ScTiGa (P63/mmc, no. 194) by DFT (PBE) => unit cell volume (Z = 2) 110.9 Å³
Ag2La2ON3 (Pm, no. 6) by r2SCAN meta-GGA => unit cell volume 120.9 Å³, number of formula units Z 1
KMg2Hg2 (I4/mmm, no. 139) by DFT (PBE) => unit cell volume 291.8 Å³, number of atoms in the cell 10
TiSnPtS6 (R3, no. 146) by HSE06+D3 => unit cell volume (hexagonal axes, Z = 3) 567.7 Å³
ordered In0.25Ga0.25Al0.5N (Pm, no. 6) by SevenNet-l3i5 (machine-learned potential) => unit cell volume (8 atoms) 97.11 Å³
RuNi3Sn4 (R3) by PET-OMat-S (machine-learned potential) => unit cell volume (hexagonal axes) 400.5 Å³, number of formula units Z 3, volume per atom 16.69 Å³
Ba2CdSe3 (Pnma, no. 62) by r2SCAN+rVV10 => unit cell volume 745.0 Å³, number of atoms in the cell 24
K2GeF2Cl4 (I4/mmm, no. 139) by DFT (PBEsol) => unit cell volume 415.3 Å³, number of atoms in the cell 18, volume per atom 23.07 Å³
MgCd3Te4 (Amm2) by DFT (PBE) => unit cell volume 572.6 Å³, number of formula units Z 2
D019 Fe3Ga (P63/mmc, no. 194) by DFT (PBEsol) => unit cell volume 92.41 Å³, number of atoms in the cell 8
AlB2-type LuB2 (P6/mmm) by r2SCAN meta-GGA => unit cell volume 33.34 Å³, number of atoms in the cell 3
BaCaTe2 (R-3m, no. 166) by r2SCAN+rVV10 => unit cell volume (hexagonal axes) 447.5 Å³, number of formula units Z 3